First-principles data

La8Ge3Te4S (R-3m); r2SCAN+rVV10; E_f -1.7 eV per atom